Computed values

- Ti4WCu3 (P4/mmm): r2SCAN electronic DOS in a window of about ±0.2 eV centered on the Fermi energy 0.770 states/eV per atom, spin polarisation near the Fermi level 2.29 %, largest local magnetic moment (spin contribution) 0.771 μB
- MgLaIrGe2 (I-4m2): rMGGAC electronic DOS in a window of about ±0.2 eV centered on the Fermi energy 0.399 states/eV per atom
- VRhAu (I4mm): revTPSS electronic DOS in a window of about ±0.2 eV centered on the Fermi energy 0.911 states/eV per atom, mean Fermi velocity ⟨v_F⟩ 2.287 10⁵ m/s
- FeRh6Pd (Pmm2): optB88-vdW (remark: not the ground state) electronic DOS in a window of about ±0.2 eV centered on the Fermi energy 1.532 states/eV per atom, spin polarisation near the Fermi level 8.98 %, largest local magnetic moment (spin contribution) 2.879 μB
- AgSn2 (Fm-3m), +1.6% biaxial strain in the (111) plane, other dimensions held: HSE06 (remark: doubtful) electronic DOS in a window of about ±0.2 eV centered on the Fermi energy 0.504 states/eV per atom, mean Fermi velocity ⟨v_F⟩ 11.16 10⁵ m/s
- BaZnGa2 (Cmcm): r2SCAN electronic DOS in a window of about ±0.2 eV centered on the Fermi energy 0.302 states/eV per atom, G_VRH 20.78 GPa, Young's modulus E in the Hill approximation 53.87 GPa, Poisson's ratio ν_H in the Hill approximation 0.296, longitudinal wave speed c_L in a polycrystal 3.494 km s⁻¹, transverse acoustic velocity v_T in polycrystalline form 1.880 km s⁻¹
- Ti3Mo5 (P4mm): LDA (remark: doubtful) electronic DOS in a window of about ±0.2 eV centered on the Fermi energy 0.987 states/eV per atom
- Ag7In (Fmmm), same cell size and shape as Ag7Al: rev-vdW-DF2 electronic DOS in a window of about ±0.2 eV centered on the Fermi energy 0.274 states/eV per atom
- Cu2Al3 (P-3m1): PBEsol+D3(BJ) electronic DOS in a window of about ±0.2 eV centered on the Fermi energy 0.228 states/eV per atom
- TaWNb2P4 (Fmm2), same cell size and shape as TaWMo2P4: r2SCAN electronic DOS in a window of about ±0.2 eV centered on the Fermi energy 0.281 states/eV per atom
- Ru3Co2Rh3 (Pmm2), applied [010]–[001] shear of +3%: PBEsol electronic DOS in a window of about ±0.2 eV centered on the Fermi energy 1.234 states/eV per atom, spin polarisation near the Fermi level 3.50 %, largest local magnetic moment (spin contribution) 1.232 μB, E_strain 3.596 meV per atom, stress in shear 3.055 GPa
- Ba2SnSbO6 (Fm-3m): N12-SX electronic DOS in a window of about ±0.2 eV centered on the Fermi energy 0.077 states/eV per atom